r²SCAN predicts that V6InGe (Pm-3) has a volume of the unit cell of 118.8 Å³ and a number of atoms in the cell of 8.
EAM (force field) predicts that CuAl3 (R-3m) has a volume of the unit cell (hexagonal axes, Z = 3) of 172.5 Å³ and a volume per atom of 14.38 Å³.
r2SCAN+SOC predicts that Na2HfBrI5 (I4mm) has a volume of the unit cell of 821.3 Å³ and a number of formula units Z of 2.
PET-OMAD-S (machine-learned potential) gives RbKCd2Sb2 (P-3m1) a volume of the unit cell (6 atoms) of 210.4 Å³.
r2SCAN+D3(BJ) gives cadmium oxide (Fm-3m) a volume of the unit cell (8 atoms) of 103.1 Å³.
SevenNet-0 (machine-learned potential) predicts that Ti3Cr2 (R-3m) (remark: doubtful: it relaxed to a cell whose proportions differ from the given one's by over 8%) has a volume of the unit cell (hexagonal axes) of 217.9 Å³, a number of formula units Z of 3 and a volume per atom of 14.53 Å³.
SevenNet-l3i5 (machine-learned potential) gives Nb12MoW3 (I4/mmm) a volume of the unit cell of 570.2 Å³, a number of formula units Z of 2 and a volume per atom of 17.82 Å³.
GGA-PBE predicts that rock-salt lithium chloride (Fm-3m) has a volume of the unit cell of 136.6 Å³ and a number of formula units Z of 4.